DFT results

At the PET-OMat-S (machine-learned potential) level, hexagonal cesium monoantimonide (space group P63/mmc) shows a unit cell volume (4 atoms) of 312.1 Å³ and a volume per atom of 78.03 Å³.
At the r2SCAN0 level, chalcopyrite copper gallium sulfide shows a unit cell volume (Z = 4) of 298.1 Å³.
According to PET-OMat-S (machine-learned potential), Heusler MnRh2Al has a unit cell volume (16 atoms) of 218.4 Å³ and a volume per atom of 13.65 Å³.
According to r2SCANh, TlLa16Ir15O48 (space group P-1) has a unit cell volume (80 atoms) of 1022 Å³.
At the SCAN+rVV10 level, monoclinic At2BrCl5 (space group Cm) shows a unit cell volume (16 atoms) of 501.4 Å³.
At the CHGNet 0.3.0 (machine-learned potential) level, AlGa2Sb3 (space group I-4m2) shows a unit cell volume (Z = 2) of 358.0 Å³.
At the SevenNet-0 (machine-learned potential) level, cubic Hf3ZrC4 (space group Pm-3m) shows a unit cell volume of 101.8 Å³ and a number of formula units Z of 1.
At the PET-OMat-S (machine-learned potential) level, cubic silicon (space group Ia-3) shows a unit cell volume (16 atoms) of 294.7 Å³.